DFT results

r²SCAN+rVV10 predicts that a neutral Si vacancy in Ba4SiP4 (space group P-43n) (site 6c at 0.25 0.5 0, Si-rich) has a net magnetic moment change Δμ of 0.0 μB.
r²SCAN predicts that LiLaZr$_2$N$_4$ (space group Cmcm, No. 63) has a distance to the convex hull of 0.0 meV per atom, a cohesive energy (E$_{coh}$) of 6.20 eV atom⁻¹ and a density ρ of 6.34 g/cm^3.
r²SCAN gives Al$_6$Ge$_5$ (space group R$\bar{3}$c, No. 167) a conduction-band effective mass of 0.21 m0.
r²SCANh gives Tl2Te3 (space group Cc) an a-axis length of 12.124 Å, a b-axis lattice constant of 6.850 Å, a unit cell dimension c of 10.515 Å and a lattice angle β of 122.69 deg.
r²SCAN+rVV10 shifted to the HSE06 gap gives Na3CeAc2S6 (space group C2/m) a direct optical absorption onset E$_{onset}$ at 1 μm⁻¹ of 3.17 eV, a computed E$_{onset}$ − E$_g$ of 0.05 eV, a direct optical absorption onset E$_{onset}$ at 10 μm⁻¹ of 5.46 eV, a direct absorption coefficient at 589 nm of 0.00 per μm and an ideal solar cell efficiency for a 0.5 μm thick absorber with direct absorption only of 1.6 %.
r²SCAN gives the Sn 3d core level of Ir5Sn7 (space group I4mm) (reference: white tin, in space group 141) a XPS binding energy referenced to E$_F$ of 485.07 eV, a ΔBE of 0.17 eV, an initial-state contribution to the core-level shift of -0.10 eV and a screening contribution to the core-level shift of 0.27 eV.
the study of a defect in HSE06 (with r²SCAN+rVV10's lattice and size correction) predicts that interstitial H in Tl5Al3Se8 (space group P-42m) has a defect acceptor ionization energy E$_A$ − E$_V$ calculated with HSE06 of 0.98 eV, a HSE06-calculated depth ΔE of the deepest defect level from the closer of E$_c$ and E$_v$ of 0.11 eV, a depth of the hydrogen interstitial donor level below the conduction band edge, from HSE06 of 0.11 eV and a H⁺ interstitial formation energy at the valence band edge with respect to gas-phase H$_2$ (HSE06 hybrid functional) of 0.68 eV.
r²SCAN predicts that Y3Ru2Cu (space group P4/mmm) has an E$_f$ of -0.32 eV atom⁻¹.